First-principles data

| Compound | Symmetry | Case | Theory | Result |
|---|---|---|---|---|
| D022 TiAl3 | I4/mmm | -1% uniaxial strain along [110] | PW91 | density of states within about 0.2 eV of the Fermi energy 0.426 states/eV per atom; average Fermi velocity 4.677 10⁵ m/s |
| NaYS2 | R-3m | - | PET-OMAD-S (machine-learned potential) | bulk modulus B 47 GPa |